First-principles data

formula & symmetry & functional & NN Ga–Ga separation [angstrom] & Sc–Si nearest-neighbor distance [angstrom] \\
\hline
tetragonal ScGa₂Si & P4/mmm & DFT-r2SCAN & 2.80 & 2.80 \\